Calculated properties

Ti5CO2N2 (R-3m) was studied in r2SCAN, where its E above hull equals 45 meV per atom, its cohesive energy equals 6.71 eV/atom, its total density of states (TDOS) at EF equals 0.51 per eV per atom, its bare electronic specific heat coefficient γ equals 12.0 mJ/(mol K²) and its density ρ equals 5.30 g/cm3.
ordered Hf2.5Zr2.5Sn3 (Amm2, No. 38) was studied in r2SCAN, where its E above hull equals 0.0 meV per atom, its cohesive energy equals 5.53 eV/atom, its total density of states (TDOS) at EF equals 0.48 per eV per atom, its bare electronic specific heat coefficient γ equals 9.04 mJ/(mol K²), its density ρ equals 9.59 g/cm3 and its formation enthalpy with spin-orbit coupling equals -0.547 eV/atom.
Within r2SCAN, InBa5 (P4/mmm, No. 123) is found to have an E above hull of 24 meV per atom, a cohesive energy of 2.31 eV/atom, a total density of states (TDOS) at EF of 0.46 per eV per atom, a bare electronic specific heat coefficient γ of 6.54 mJ/(mol K²) and a density ρ of 3.82 g/cm3.
Pt4Rh9Ti11 (Cmmm, No. 65) was studied in r2SCAN, where its E above hull equals 54 meV per atom, its cohesive energy equals 5.98 eV/atom, its total density of states (TDOS) at EF equals 0.51 per eV per atom, its bare electronic specific heat coefficient γ equals 28.8 mJ/(mol K²), its density ρ equals 10.32 g/cm3 and its formation enthalpy with spin-orbit coupling equals -0.837 eV/atom.
Pd2ErSi2 (I4/mmm, No. 139) was studied in r2SCAN, where its E above hull equals 0.0 meV per atom, its total density of states (TDOS) at EF equals 0.42 per eV per atom, its bare electronic specific heat coefficient γ equals 4.95 mJ/(mol K²) and its density ρ equals 8.67 g/cm3.
Within r2SCAN, Pt4MgSc2Y (R-3m, No. 166) is found to have an E above hull of 57 meV per atom, a cohesive energy of 5.76 eV/atom, a total density of states (TDOS) at EF of 0.56 per eV per atom, a bare electronic specific heat coefficient γ of 10.56 mJ/(mol K²), a density ρ of 11.17 g/cm3 and a formation enthalpy with spin-orbit coupling of -1.151 eV/atom.
Within r2SCAN, Heusler InAg2Er is found to have an E above hull of 0.0 meV per atom, a total density of states (TDOS) at EF of 0.33 per eV per atom, a bare electronic specific heat coefficient γ of 3.08 mJ/(mol K²) and a density ρ of 10.09 g/cm3.
Within r2SCAN, GaVRh2 (I4/mmm, No. 139) is found to have an E above hull of 0.0 meV per atom, a cohesive energy of 5.22 eV/atom, a total density of states (TDOS) at EF of 0.39 per eV per atom, a bare electronic specific heat coefficient γ of 3.68 mJ/(mol K²) and a density ρ of 9.99 g/cm3.
ZnRh4Si2 (P4/mmm, No. 123) was studied in r2SCAN, where its E above hull equals 9 meV per atom, its cohesive energy equals 5.41 eV/atom, its total density of states (TDOS) at EF equals 0.31 per eV per atom, its bare electronic specific heat coefficient γ equals 5.04 mJ/(mol K²) and its density ρ equals 9.37 g/cm3.
Within r2SCAN, Al3AgZr2 (R-3m, No. 166) is found to have an E above hull of 7 meV per atom, a cohesive energy of 4.67 eV/atom, a total density of states (TDOS) at EF of 0.50 per eV per atom, a bare electronic specific heat coefficient γ of 7.08 mJ/(mol K²) and a density ρ of 5.74 g/cm3.
Within r2SCAN, Ir3Rh12Mn (P4/mmm, No. 123) is found to have an E above hull of 15 meV per atom, a cohesive energy of 5.68 eV/atom, a total density of states (TDOS) at EF of 1.07 per eV per atom, a bare electronic specific heat coefficient γ of 40.3 mJ/(mol K²), a density ρ of 14.02 g/cm3 and a formation enthalpy with spin-orbit coupling of -0.069 eV/atom.
Zr5ZnSb3 (P63/mcm) was studied in r2SCAN, where its E above hull equals 0.0 meV per atom, its cohesive energy equals 4.99 eV/atom, its total density of states (TDOS) at EF equals 0.42 per eV per atom, its bare electronic specific heat coefficient γ equals 8.91 mJ/(mol K²), its density ρ equals 7.80 g/cm3 and its formation enthalpy with spin-orbit coupling equals -0.812 eV/atom.
CuV9 (Cmmm, No. 65) was studied in r2SCAN, where its E above hull equals 8 meV per atom, its cohesive energy equals 4.59 eV/atom, its total density of states (TDOS) at EF equals 1.29 per eV per atom, its bare electronic specific heat coefficient γ equals 30.5 mJ/(mol K²) and its density ρ equals 6.63 g/cm3.
Within r2SCAN, Mo6Fe3PtN2 (P21) is found to have an E above hull of 27 meV per atom, a cohesive energy of 5.49 eV/atom, a total density of states (TDOS) at EF of 0.54 per eV per atom, a bare electronic specific heat coefficient γ of 15.2 mJ/(mol K²), a density ρ of 10.47 g/cm3 and a formation enthalpy with spin-orbit coupling of -0.233 eV/atom.
Within r2SCAN, CuNi (Cmmm, No. 65) is found to have an E above hull of 93 meV per atom, a cohesive energy of 4.18 eV/atom, a total density of states (TDOS) at EF of 0.62 per eV per atom, a bare electronic specific heat coefficient γ of 2.94 mJ/(mol K²) and a density ρ of 9.26 g/cm3.
MnPd3Au (C2/c) was studied in r2SCAN, where its E above hull equals 12 meV per atom, its cohesive energy equals 4.12 eV/atom, its total density of states (TDOS) at EF equals 0.37 per eV per atom, its bare electronic specific heat coefficient γ equals 4.35 mJ/(mol K²), its density ρ equals 12.29 g/cm3 and its formation enthalpy with spin-orbit coupling equals -0.329 eV/atom.